DFT results

Sc6InS3 [P21/m, monoclinic]
functional: r²SCAN
K0: 76 GPa